Simulation summary

- orthorhombic CuInTiS4 (Imma): r2SCAN + SOC (remark: The undoped crystal's own electrons and holes change the coefficient by 10 μV/K or more up to 10¹⁹ per cm³ at 300 K, up to 10²⁰ at 600 K and up to 10²¹ at 900 K, and the second set's often at heavier doping and lower temperature too. Those values hang on the gap, and on giving electrons and holes the same relaxation time. r2SCAN can close a real gap. HSE06 gives these bands a gap of 0.58 eV) intrinsic a-axis conductivity per unit relaxation time (σa/τ) at T = 300 K 2.3 ×10¹⁸ per Ω m s, intrinsic a-axis conductivity per unit relaxation time (σa/τ) at T = 600 K 5.8 ×10¹⁸ per Ω m s, intrinsic a-axis conductivity per unit relaxation time (σa/τ) at T = 900 K 11 ×10¹⁸ per Ω m s, σbb/τ at zero doping and T = 300 K 0.43 ×10¹⁸ per Ω m s, σbb/τ at zero doping and T = 600 K 2.1 ×10¹⁸ per Ω m s, σbb/τ at zero doping and T = 900 K 5.2 ×10¹⁸ per Ω m s
- orthorhombic Bi2TeS5 (Cmcm): HSE06 + SOC intrinsic conductivity normalised by the relaxation time τ at 300 K 8.6e-05 ×10¹⁸ per Ω m s, intrinsic conductivity normalised by the relaxation time τ at 600 K 0.070 ×10¹⁸ per Ω m s, intrinsic conductivity normalised by the relaxation time τ at 900 K 0.79 ×10¹⁸ per Ω m s
- monoclinic BeAs2 (C2/c): HSE06 + SOC intrinsic conductivity normalised by the relaxation time τ at 600 K 0.00080 ×10¹⁸ per Ω m s, intrinsic conductivity normalised by the relaxation time τ at 900 K 0.032 ×10¹⁸ per Ω m s
- AgCuCdSiSe4 (I-4): r2SCAN + SOC (remark: The undoped crystal's own electrons and holes change the coefficient by 10 μV/K or more up to 10¹⁸ per cm³ at 600 K and up to 10¹⁹ at 900 K, and the second set's often at heavier doping and lower temperature too. Those values, of which some even have their sign reversed, hang on the gap, and on giving electrons and holes the same relaxation time. r2SCAN usually makes a gap too narrow. HSE06 gives these bands a gap of 1.32 eV) intrinsic conductivity normalised by the relaxation time τ at 600 K 0.011 ×10¹⁸ per Ω m s, intrinsic conductivity normalised by the relaxation time τ at 900 K 0.17 ×10¹⁸ per Ω m s
- HfZr2Ni4Sb4 (I-42m): r2SCAN + SOC (remark: The undoped crystal's own electrons and holes change the coefficient by 10 μV/K or more up to 10¹⁸ per cm³ at 600 K and up to 10¹⁹ at 900 K, and the second set's often at heavier doping and lower temperature too. Those values, of which some even have their sign reversed, hang on the gap, and on giving electrons and holes the same relaxation time. HSE06 gives these bands a gap of 0.82 eV) intrinsic a-axis conductivity per unit relaxation time (σa/τ) at T = 600 K 0.0093 ×10¹⁸ per Ω m s, intrinsic a-axis conductivity per unit relaxation time (σa/τ) at T = 900 K 0.19 ×10¹⁸ per Ω m s, undoped electrical conductivity over relaxation time along the c axis at 600 K 0.011 ×10¹⁸ per Ω m s, undoped electrical conductivity over relaxation time along the c axis at 900 K 0.25 ×10¹⁸ per Ω m s
- monoclinic FePSe (P2_1/c): r2SCAN + SOC (remark: The undoped crystal's own electrons and holes change the coefficient by 10 μV/K or more up to 10¹⁹ per cm³ at 900 K, and the second set's often at heavier doping and lower temperature too. Those values, of which some even have their sign reversed, hang on the gap, and on giving electrons and holes the same relaxation time. r2SCAN usually makes a gap too narrow) intrinsic conductivity normalised by the relaxation time τ at 600 K 0.00025 ×10¹⁸ per Ω m s, intrinsic conductivity normalised by the relaxation time τ at 900 K 0.018 ×10¹⁸ per Ω m s
- monoclinic Sr2AlSiP (P2_1/m): HSE06 + SOC undoped electrical conductivity over relaxation time along the best-conducting direction at 600 K 0.016 ×10¹⁸ per Ω m s, undoped electrical conductivity over relaxation time along the best-conducting direction at 900 K 0.31 ×10¹⁸ per Ω m s, undoped electrical conductivity over relaxation time along the second principal axis at 600 K 0.0043 ×10¹⁸ per Ω m s, undoped electrical conductivity over relaxation time along the second principal axis at 900 K 0.073 ×10¹⁸ per Ω m s, smallest principal value of intrinsic σ/τ at 600 K 0.0022 ×10¹⁸ per Ω m s, smallest principal value of intrinsic σ/τ at 900 K 0.039 ×10¹⁸ per Ω m s
- monoclinic CuAuS4 (P2/c): r2SCAN + SOC (remark: The undoped crystal's own electrons and holes change the coefficient by 10 μV/K or more up to 10¹⁸ per cm³ at 300 K, up to 10¹⁹ at 600 K and up to 10²⁰ at 900 K, and the second set's often at heavier doping and lower temperature too. Those values, of which some even have their sign reversed, hang on the gap, and on giving electrons and holes the same relaxation time. r2SCAN usually makes a gap too narrow. HSE06 gives these bands a gap of 0.71 eV) smallest principal value of intrinsic σ/τ at 300 K 0.025 ×10¹⁸ per Ω m s, smallest principal value of intrinsic σ/τ at 600 K 0.53 ×10¹⁸ per Ω m s, smallest principal value of intrinsic σ/τ at 900 K 1.9 ×10¹⁸ per Ω m s
- PbS3 (P21/m): HSE06 + SOC undoped electrical conductivity over relaxation time along the best-conducting direction at 300 K 2.4e-05 ×10¹⁸ per Ω m s, undoped electrical conductivity over relaxation time along the best-conducting direction at 600 K 0.021 ×10¹⁸ per Ω m s, undoped electrical conductivity over relaxation time along the best-conducting direction at 900 K 0.25 ×10¹⁸ per Ω m s, undoped electrical conductivity over relaxation time along the second principal axis at 300 K 1.5e-05 ×10¹⁸ per Ω m s, undoped electrical conductivity over relaxation time along the second principal axis at 600 K 0.014 ×10¹⁸ per Ω m s, undoped electrical conductivity over relaxation time along the second principal axis at 900 K 0.18 ×10¹⁸ per Ω m s
- monoclinic ZnSiP (C2/m): r2SCAN + SOC (remark: The undoped crystal's own electrons and holes change the coefficient by 10 μV/K or more up to 10¹⁹ per cm³ at 300 K, up to 10²⁰ at 600 K and up to 10²⁰ at 900 K, and the second set's often at heavier doping and lower temperature too. Those values, of which some even have their sign reversed, hang on the overlap, and on giving electrons and holes the same relaxation time. r2SCAN can close a real gap. HSE06 gives these bands a gap of 0.37 eV) intrinsic conductivity normalised by the relaxation time τ at 300 K 1.6 ×10¹⁸ per Ω m s, intrinsic conductivity normalised by the relaxation time τ at 600 K 3.7 ×10¹⁸ per Ω m s, intrinsic conductivity normalised by the relaxation time τ at 900 K 6.7 ×10¹⁸ per Ω m s
- hexagonal Rb3Bi: HSE06 + SOC intrinsic conductivity normalised by the relaxation time τ at 300 K 1.6 ×10¹⁸ per Ω m s, intrinsic conductivity normalised by the relaxation time τ at 600 K 3.9 ×10¹⁸ per Ω m s, intrinsic conductivity normalised by the relaxation time τ at 900 K 6.5 ×10¹⁸ per Ω m s
- orthorhombic osmium diboride (Pmmn): r2SCAN + SOC (remark: The undoped crystal's own electrons and holes change the coefficient by 10 μV/K or more up to 10²¹ per cm³ at 300 K, up to 10²¹ at 600 K and up to 10²¹ at 900 K, and the second set's often at heavier doping and lower temperature too. Those values, of which some even have their sign reversed, hang on the overlap, and on giving electrons and holes the same relaxation time. r2SCAN can close a real gap. HSE06 gives these bands no gap) intrinsic a-axis conductivity per unit relaxation time (σa/τ) at T = 300 K 340 ×10¹⁸ per Ω m s, intrinsic a-axis conductivity per unit relaxation time (σa/τ) at T = 600 K 340 ×10¹⁸ per Ω m s, intrinsic a-axis conductivity per unit relaxation time (σa/τ) at T = 900 K 350 ×10¹⁸ per Ω m s, σbb/τ at zero doping and T = 300 K 460 ×10¹⁸ per Ω m s, σbb/τ at zero doping and T = 600 K 460 ×10¹⁸ per Ω m s, σbb/τ at zero doping and T = 900 K 460 ×10¹⁸ per Ω m s
- tetragonal Ba3In2O5Te (P4/mmm): r2SCAN + SOC (remark: The undoped crystal's own electrons and holes change the coefficient by 10 μV/K or more up to 10¹⁹ per cm³ at 300 K, up to 10²⁰ at 600 K and up to 10²⁰ at 900 K, and the second set's often at heavier doping and lower temperature too. Those values, of which some even have their sign reversed, hang on the gap, and on giving electrons and holes the same relaxation time. r2SCAN usually makes a gap too narrow. HSE06 gives these bands a gap of 0.42 eV) intrinsic a-axis conductivity per unit relaxation time (σa/τ) at T = 300 K 0.69 ×10¹⁸ per Ω m s, intrinsic a-axis conductivity per unit relaxation time (σa/τ) at T = 600 K 2.1 ×10¹⁸ per Ω m s, intrinsic a-axis conductivity per unit relaxation time (σa/τ) at T = 900 K 4.2 ×10¹⁸ per Ω m s, undoped electrical conductivity over relaxation time along the c axis at 300 K 0.55 ×10¹⁸ per Ω m s, undoped electrical conductivity over relaxation time along the c axis at 600 K 1.8 ×10¹⁸ per Ω m s, undoped electrical conductivity over relaxation time along the c axis at 900 K 3.6 ×10¹⁸ per Ω m s
- trigonal SrAl2Ge2 (P-3m1): r2SCAN + SOC (remark: The undoped crystal's own electrons and holes change the coefficient by 10 μV/K or more up to 10²⁰ per cm³ at 300 K, up to 10²⁰ at 600 K and up to 10²⁰ at 900 K, and the second set's often at heavier doping and lower temperature too. Those values, of which some even have their sign reversed, hang on the overlap, and on giving electrons and holes the same relaxation time. r2SCAN can close a real gap. HSE06 gives these bands no gap) intrinsic a-axis conductivity per unit relaxation time (σa/τ) at T = 300 K 17 ×10¹⁸ per Ω m s, intrinsic a-axis conductivity per unit relaxation time (σa/τ) at T = 600 K 23 ×10¹⁸ per Ω m s, intrinsic a-axis conductivity per unit relaxation time (σa/τ) at T = 900 K 31 ×10¹⁸ per Ω m s, undoped electrical conductivity over relaxation time along the c axis at 300 K 5.4 ×10¹⁸ per Ω m s, undoped electrical conductivity over relaxation time along the c axis at 600 K 7.5 ×10¹⁸ per Ω m s, undoped electrical conductivity over relaxation time along the c axis at 900 K 10 ×10¹⁸ per Ω m s
- hexagonal ScAgSn (P-62m): r2SCAN + SOC (remark: The undoped crystal's own electrons and holes change the coefficient by 10 μV/K or more up to 10²¹ per cm³ at 300 K, up to 10²¹ at 600 K and up to 10²¹ at 900 K, and the second set's often at heavier doping and lower temperature too. Those values, of which some even have their sign reversed, hang on the overlap, and on giving electrons and holes the same relaxation time. r2SCAN can close a real gap. HSE06 gives these bands no gap) intrinsic conductivity normalised by the relaxation time τ at 300 K 48 ×10¹⁸ per Ω m s, intrinsic conductivity normalised by the relaxation time τ at 600 K 49 ×10¹⁸ per Ω m s, intrinsic conductivity normalised by the relaxation time τ at 900 K 52 ×10¹⁸ per Ω m s
- tetragonal Sr2Cu2ZnO2Se2 (I4/mmm): r2SCAN + SOC (remark: The undoped crystal's own electrons and holes change the coefficient by 10 μV/K or more up to 10¹⁸ per cm³ at 900 K, and the second set's often at heavier doping and lower temperature too. Those values hang on the gap, and on giving electrons and holes the same relaxation time. r2SCAN usually makes a gap too narrow. HSE06 gives these bands a gap of 1.86 eV) intrinsic conductivity normalised by the relaxation time τ at 600 K 0.00013 ×10¹⁸ per Ω m s, intrinsic conductivity normalised by the relaxation time τ at 900 K 0.0088 ×10¹⁸ per Ω m s
- tetragonal Ba4SbPO (I4mm): HSE06 + SOC intrinsic a-axis conductivity per unit relaxation time (σa/τ) at T = 600 K 0.00012 ×10¹⁸ per Ω m s, intrinsic a-axis conductivity per unit relaxation time (σa/τ) at T = 900 K 0.0071 ×10¹⁸ per Ω m s, undoped electrical conductivity over relaxation time along the c axis at 600 K 2.6e-05 ×10¹⁸ per Ω m s, undoped electrical conductivity over relaxation time along the c axis at 900 K 0.0014 ×10¹⁸ per Ω m s
- rhombohedral LaMg3Sb3 (R-3): r2SCAN + SOC (remark: The undoped crystal's own electrons and holes change the coefficient by 10 μV/K or more up to 10¹⁸ per cm³ at 900 K, and the second set's often at heavier doping and lower temperature too. Those values hang on the gap, and on giving electrons and holes the same relaxation time. r2SCAN usually makes a gap too narrow. HSE06 gives these bands a gap of 0.97 eV) intrinsic conductivity normalised by the relaxation time τ at 600 K 0.0013 ×10¹⁸ per Ω m s, intrinsic conductivity normalised by the relaxation time τ at 900 K 0.041 ×10¹⁸ per Ω m s
- Sr2NbO3N (Cmcm): r2SCAN + SOC (remark: The undoped crystal's own electrons and holes change the coefficient by 10 μV/K or more up to 10¹⁸ per cm³ at 900 K, and the second set's often at heavier doping and lower temperature too. Those values hang on the gap, and on giving electrons and holes the same relaxation time. r2SCAN usually makes a gap too narrow. HSE06 gives these bands a gap of 1.52 eV) intrinsic conductivity normalised by the relaxation time τ at 600 K 0.0011 ×10¹⁸ per Ω m s, intrinsic conductivity normalised by the relaxation time τ at 900 K 0.038 ×10¹⁸ per Ω m s
- tetragonal Cu2HgSiS4 (I-42m): r2SCAN + SOC (remark: The undoped crystal's own electrons and holes change the coefficient by 10 μV/K or more up to 10¹⁸ per cm³ at 600 K and up to 10¹⁹ at 900 K, and the second set's often at heavier doping and lower temperature too. Those values, of which some even have their sign reversed, hang on the gap, and on giving electrons and holes the same relaxation time. r2SCAN usually makes a gap too narrow. HSE06 gives these bands a gap of 1.56 eV) intrinsic a-axis conductivity per unit relaxation time (σa/τ) at T = 600 K 0.011 ×10¹⁸ per Ω m s, intrinsic a-axis conductivity per unit relaxation time (σa/τ) at T = 900 K 0.20 ×10¹⁸ per Ω m s, undoped electrical conductivity over relaxation time along the c axis at 600 K 0.0074 ×10¹⁸ per Ω m s, undoped electrical conductivity over relaxation time along the c axis at 900 K 0.12 ×10¹⁸ per Ω m s
- Sr2ZnPN (P21/m): r2SCAN + SOC intrinsic conductivity normalised by the relaxation time τ at 600 K 0.00011 ×10¹⁸ per Ω m s, intrinsic conductivity normalised by the relaxation time τ at 900 K 0.0091 ×10¹⁸ per Ω m s
- rocksalt praseodymium nitride: r2SCAN + SOC (remark: The undoped crystal's own electrons and holes change the coefficient by 10 μV/K or more up to 10¹⁹ per cm³ at 300 K, up to 10²⁰ at 600 K and up to 10²⁰ at 900 K, and the second set's often at heavier doping and lower temperature too. Those values, of which some even have their sign reversed, hang on the gap, and on giving electrons and holes the same relaxation time. r2SCAN usually makes a gap too narrow. In the DFT code and without spin-orbit coupling, HSE06 gives these bands a gap of 0.54 eV) intrinsic conductivity normalised by the relaxation time τ at 300 K 1.1 ×10¹⁸ per Ω m s, intrinsic conductivity normalised by the relaxation time τ at 600 K 5.2 ×10¹⁸ per Ω m s, intrinsic conductivity normalised by the relaxation time τ at 900 K 12 ×10¹⁸ per Ω m s
- tetragonal tantalum oxynitride (I4_1md): r2SCAN + SOC intrinsic a-axis conductivity per unit relaxation time (σa/τ) at T = 900 K 4.7e-05 ×10¹⁸ per Ω m s, undoped electrical conductivity over relaxation time along the c axis at 900 K 1.1e-05 ×10¹⁸ per Ω m s